First-principles data

Q: What does PBEsol, harmonic give for GeRu (space group #221) (element: Ge)?
A: The PBEsol first phonon gap edge ratio (upper/lower, 1 if gapless) is 1, the PBEsol zero-point energy is 33.3 meV atom⁻¹, the PBEsol vibrational entropy S_vib at 298 K is 60.8 J/(mol K), the average Ge vibrational frequency (PBEsol) is 184 cm^-1, the PBEsol ⟨F⟩ of Ge is 152 N/m and the PBEsol rms displacement of Ge along one axis at 0 K is 0.0369 Å.

Q: What does PBEsol, harmonic give for CsNaS (space group #129) (element: Na)?
A: The PBEsol first phonon gap edge ratio (upper/lower, 1 if gapless) is 1.14, the PBEsol zero-point energy is 23.5 meV atom⁻¹, the PBEsol vibrational entropy S_vib at 298 K is 125.4 J/(mol K), the average Na vibrational frequency (PBEsol) is 168 cm^-1, the PBEsol ⟨F⟩ of Na is 41 N/m and the PBEsol rms displacement of Na along one axis at 0 K is 0.0703 Å.

Q: What does PBEsol, harmonic give for I2IrTh2 (space group #166)?
A: The PBEsol first phonon gap edge ratio (upper/lower, 1 if gapless) is 1, the PBEsol zero-point energy is 16.7 meV atom⁻¹, the PBEsol vibrational entropy S_vib at 298 K is 240.0 J/(mol K) and the isochoric heat capacity at T = 298 K from harmonic lattice dynamics (DFT-PBEsol) is 122.5 J/(mol K).

Q: What does PBEsol, harmonic give for Cs2BaI4 (space group Cc)?
A: The PBEsol first phonon gap edge ratio (upper/lower, 1 if gapless) is 1, the PBEsol zero-point energy is 10.7 meV atom⁻¹, the PBEsol vibrational entropy S_vib at 298 K is 414.4 J/(mol K) and the isochoric heat capacity at T = 298 K from harmonic lattice dynamics (DFT-PBEsol) is 173.6 J/(mol K).

Task: estimate the PBEsol, harmonic result for Nb2Sn (space group #62) (element: Sn).
Answer: PBEsol first phonon gap edge ratio (upper/lower, 1 if gapless) 1, PBEsol zero-point energy 30.4 meV atom⁻¹, PBEsol vibrational entropy S_vib at 298 K 98.4 J/(mol K), average Sn vibrational frequency (PBEsol) 151 cm^-1, PBEsol ⟨F⟩ of Sn 176 N/m and PBEsol rms displacement of Sn along one axis at 0 K 0.0329 Å

Q: What does PBEsol, harmonic give for NaPd3Tl5 (space group #191) (element: Na, at: A)?
A: The PBEsol first phonon gap edge ratio (upper/lower, 1 if gapless) is 1, the PBEsol zero-point energy is 15.8 meV atom⁻¹, the PBEsol vibrational entropy S_vib at 298 K is 462.6 J/(mol K), the isochoric heat capacity at T = 298 K from harmonic lattice dynamics (DFT-PBEsol) is 220.5 J/(mol K), the lowest-lying phonon frequency at q = A (PBEsol, negative for an unstable mode) is 2 cm^-1 and the average Na vibrational frequency (PBEsol) is 88 cm^-1.

Q: What does PBEsol, harmonic give for ZrNi2Zn (space group Fm-3m)?
A: The PBEsol first phonon gap edge ratio (upper/lower, 1 if gapless) is 1.1, the PBEsol zero-point energy is 28.7 meV atom⁻¹, the PBEsol vibrational entropy S_vib at 298 K is 140.0 J/(mol K) and the isochoric heat capacity at T = 298 K from harmonic lattice dynamics (DFT-PBEsol) is 94.8 J/(mol K).

Task: estimate the PBEsol, harmonic result for Au3Cs4I13 (space group #204) (element: Cs).
Answer: PBEsol first phonon gap edge ratio (upper/lower, 1 if gapless) 1.4, PBEsol zero-point energy 11.6 meV atom⁻¹, PBEsol vibrational entropy S_vib at 298 K 1262 J/(mol K), isochoric heat capacity at T = 298 K from harmonic lattice dynamics (DFT-PBEsol) 492 J/(mol K), average Cs vibrational frequency (PBEsol) 25 cm^-1 and PBEsol rms displacement of Cs along one axis at 298 K 0.338 Å

Q: What does PBEsol, harmonic give for H4MgTi (space group #166)?
A: The PBEsol first phonon gap edge ratio (upper/lower, 1 if gapless) is 2.08, the PBEsol zero-point energy is 154.6 meV atom⁻¹, the PBEsol vibrational entropy S_vib at 298 K is 55.2 J/(mol K) and the isochoric heat capacity at T = 298 K from harmonic lattice dynamics (DFT-PBEsol) is 60.0 J/(mol K).

Q: What does PBEsol, harmonic give for FH3O (space group #9)?
A: The PBEsol first phonon gap edge ratio (upper/lower, 1 if gapless) is 1.21, the PBEsol zero-point energy is 200.0 meV atom⁻¹, the PBEsol vibrational entropy S_vib at 298 K is 65.5 J/(mol K) and the isochoric heat capacity at T = 298 K from harmonic lattice dynamics (DFT-PBEsol) is 52.5 J/(mol K).

Q: What does PBEsol, harmonic give for La2O9U2 (space group #164)?
A: The PBEsol first phonon gap edge ratio (upper/lower, 1 if gapless) is 1, the PBEsol zero-point energy is 57.1 meV atom⁻¹, the PBEsol vibrational entropy S_vib at 298 K is 287 J/(mol K) and the isochoric heat capacity at T = 298 K from harmonic lattice dynamics (DFT-PBEsol) is 264 J/(mol K).

Q: What does PBEsol, harmonic give for AsSbTh (space group #139)?
A: The PBEsol first phonon gap edge ratio (upper/lower, 1 if gapless) is 1, the PBEsol zero-point energy is 22.0 meV atom⁻¹ and the PBEsol vibrational entropy S_vib at 298 K is 122.7 J/(mol K).